DFT results

With DFT-PBEsol, we obtain for HfTiGe2 [Cmmm] a volume of the conventional unit cell (8 atoms) of 135.2 Å³.
With PET-OMAD-S (machine-learned potential), we obtain for CdSbP [I212121] a cell volume V of 306.3 Å³, a number of atoms in the cell of 12 and a volume per atom of 25.52 Å³.
Calculations on Sr(OH)2·H2O [Cm] with r2SCAN+rVV10 yield a cell volume V of 139.5 Å³ and a number of formula units Z of 2.
Calculations on Ba₃La₆CoRu₂ [P3̄1m] with DFT-PBEsol yield a unit cell volume (12 atoms) of 426.1 Å³ and a volume per atom of 35.51 Å³.
With DFT (LDA), we obtain for HgZnTe₂ [P4̄m2] a volume of the conventional unit cell of 119.1 Å³ and a number of formula units Z of 1.
Calculations on KGaS₂ [C2/c] with r2SCAN+rVV10 yield a cell volume of 1558 Å³, a number of formula units Z of 16 and a volume per atom of 24.34 Å³.
Calculations on MgCoNiIn [F4̄3m] with DFT (LDA) yield a unit cell volume (Z = 4) of 214.9 Å³.
Calculations on CoCu₅Sn₆ [P3̄m1] with PET-OMat-S (machine-learned potential) yield a volume of the conventional unit cell (Z = 1) of 227.1 Å³.